First-principles data

Ca2 Cu1 P1 [Amm2, #38] by r2SCAN meta-GGA -> permittivity at 633 nm (ε1) 4.8, permittivity at 633 nm (ε2) 16